| formula | symmetry | method | result |
|---|---|---|---|
| tetragonal FeCo₂AlC | No. 123 | MACE-MPA-0 (machine-learned potential) | cell volume V 52.08 Å³; number of formula units Z 1 |
| rhombohedral Y₅P | No. 166 | PBEsol | cell volume V (hexagonal axes, 18 atoms) 527.0 Å³; volume per atom 29.28 Å³ |
| c-Zr3N4 | I-43d | revPBE | cell volume V (Z = 4) 317.2 Å³ |
| monoclinic MgScGaO₄ | No. 10 | HSE06 | cell volume V 156.9 Å³; number of formula units Z 2 |
| La2Pt2BiSb | P-4m2 | MACE-MPA-0+D3(BJ) (machine-learned potential) | cell volume V 157.4 Å³; number of atoms in the cell 6 |
| monoclinic CaSb₂O₄ | No. 12 | rVV10 | cell volume V 474.1 Å³; number of formula units Z 4; volume per atom 16.93 Å³ |
| rhombohedral PdAuCu₂ | No. 160 | PBEsol | cell volume V (hexagonal axes, Z = 3) 165.6 Å³; volume per atom 13.80 Å³ |
| monoclinic LiFeSi₂O₆ | No. 4 | r2SCAN+U | cell volume V 1569 Å³; number of atoms in the cell 80 |
| hexagonal YPd₂Sb | No. 194 | PBEsol | cell volume V (Z = 2) 157.0 Å³ |
| cubic Sr₃PBi | No. 221 | PBEsol | cell volume V (Z = 1) 185.4 Å³; volume per atom 37.08 Å³ |
| cubic SrMg₃Ir | No. 221 | r2SCAN | cell volume V 129.6 Å³; number of atoms in the cell 5 |
| tetragonal Hg₅SSe₄ | No. 82 | Stillinger-Weber (force field) | cell volume V 550.2 Å³; number of atoms in the cell 20; volume per atom 27.51 Å³ |